Task: estimate the r²SCAN result for orthorhombic SrCa$_{2}$Rh (Cmcm).
Answer: magnetic moment 0.00 μB per formula unit

Q: What does r²SCAN give for rhombohedral LiZr$_{2}$Ta$_{2}$C$_{3}$O$_{2}$ (R$\bar{3}$m)?
A: The magnetic moment is 0.00 μB per formula unit.

Q: What does r²SCAN give for orthorhombic Ca(SH)$_{2}$ (Pnnm)?
A: The magnetic moment is 0.00 μB per formula unit.

Q: What does PW91 give for CaCu5-type LaNi$_{5}$?
A: The magnetic moment is 1.45 μB per formula unit.

Task: estimate the LDA result for tetragonal Dy$_{2}$CuGa (P4/mmm) (remark: not the ground state).
Answer: magnetic moment 9.37 μB per formula unit

Q: What does r²SCAN+rVV10 give for CuHg2AlTe4 (Pmn21)?
A: The magnetic moment is 0.00 μB per formula unit.

Task: estimate the r²SCAN+rVV10 result for orthorhombic Rb$_{2}$BeSnTe$_{4}$ (Fddd).
Answer: magnetic moment 0.00 μB per formula unit

Task: estimate the r²SCAN+rVV10 result for rhombohedral K$_{2}$Na$_{6}$ThTe$_{6}$ (R$\bar{3}$).
Answer: magnetic moment 0.00 μB per formula unit